CaSn2, (10-10) film, about 12 Å thick, with Ge for the outermost Sn by r2SCAN -> theoretical band gap 0.0 eV
In2GaSbAs4 [I-42m, no. 121], with the lattice vectors of In2GaAlAs4 by HSE06 -> theoretical band gap 0.0 eV
K2PdAs2 [Cmcm, no. 63] by DD-r2SCANH with spin-orbit coupling -> theoretical band gap 2.0 eV
Pb4SnS3Se2 [I4/mmm] by HSE06 -> theoretical band gap 0.5 eV
Cs4Y3NpTe8 [R-3m, no. 166] by r2SCAN+rVV10 -> theoretical band gap 0.9 eV
CrH2C4PO4 [Cmce, no. 64] by r2SCAN+rVV10 -> theoretical band gap 2.2 eV
LiAgIrF6 [C2/c, no. 15] by HSE06 -> theoretical band gap 1.6 eV
HgN2Br2 [C2/m, no. 12] by HSE06 -> theoretical band gap 4.0 eV